Computed values

Q: What does DFT-r2SCAN give for sulvanite-type copper tantalum selenide?
A: The net moment is 0.00 μB/formula unit.

Q: What does DFT (LDA) give for monoclinic PtMnS4 (space group P2/m) (remark: another spin order may be lower)?
A: The net moment is 2.96 μB/formula unit.

Q: What does r2SCAN+U give for Rb2CuNiF6 (space group C2)?
A: The net moment is 0.00 μB/formula unit.

Task: estimate the WC result for hexagonal Ti2Ta3CN4 (space group P-6m2).
Answer: net moment 0.13 μB/formula unit

Task: estimate the r2SCAN+rVV10 result for orthorhombic SnCa2Te3 (space group Immm).
Answer: net moment 0.00 μB/formula unit

Task: estimate the r2SCAN+rVV10 result for orthorhombic AuCsI2 (space group Pnma).
Answer: net moment 0.00 μB/formula unit

Task: estimate the DFT-r2SCAN result for BaNd2CoS5 (space group I4/mcm) (remark: 4f moments left out; the magnetic order is undecided).
Answer: net moment 3.00 μB/formula unit

Task: estimate the PBEsol+SOC result for trigonal WMnCaO6 (space group P312) (remark: another spin order may be lower).
Answer: net moment 3.00 μB/formula unit

Q: What does DFT-r2SCAN give for orthorhombic Cu2PtTi (space group Pmm2)?
A: The net moment is 0.00 μB/formula unit.

Task: estimate the DFT-PBE result for tetrataenite (FeNi).
Answer: net moment 3.22 μB/formula unit

Q: What does PBE+U give for orthorhombic VYCaO4 (space group Cmcm)?
A: The net moment is 0.00 μB/formula unit.

Task: estimate the DFT-r2SCAN result for FeNiPt2 (space group P4/mmm).
Answer: net moment 4.83 μB/formula unit